r2SCAN with spin–orbit coupling run on Y2BeO4 [Pnma], electrons finished: Seebeck coefficient (1e+18 cm⁻³ doping, 300 K) = -416 uV/K, Seebeck coefficient (1e+19 cm⁻³ doping, 300 K) = -224 uV/K, Seebeck coefficient (1e+20 cm⁻³ doping, 300 K) = -76 uV/K